Calculated properties

compound & symmetry & functional & result \\
\hline
CuAu5Si & P4/mmm & DFT (r2SCAN) & resistivity times mean free path along worst axis 11.0 ×10⁻¹⁶ Ω m² \\
Y$_2$NiPd & Pmn2$_1$ & DFT (r2SCAN) & resistivity times mean free path along worst axis 21.8 ×10⁻¹⁶ Ω m² \\
LuAuIn & P-62m & DFT (r2SCAN) & resistivity times mean free path along worst axis 65.3 ×10⁻¹⁶ Ω m² \\
Sc$_4$RuAl$_3$ & P4/mmm & DFT (r2SCAN) & resistivity times mean free path along worst axis 28.4 ×10⁻¹⁶ Ω m² \\
Sc$_8$GeAs$_5$ & I-4 & DFT (r2SCAN) & resistivity times mean free path along worst axis 35.5 ×10⁻¹⁶ Ω m²; spin polarisation of current 84 % \\
Ti4NbGa3 & I4/mcm & DFT (r2SCAN) & resistivity times mean free path along worst axis 31.5 ×10⁻¹⁶ Ω m²; spin polarisation of current 39 % \\
yttrium actinium cobalt boride YAcCo4B4 & P4/mmm & DFT (r2SCAN) & resistivity times mean free path along worst axis 19.3 ×10⁻¹⁶ Ω m² \\
Zr$_3$BN & Cmcm & DFT (r2SCAN) & resistivity times mean free path along worst axis 25.9 ×10⁻¹⁶ Ω m² \\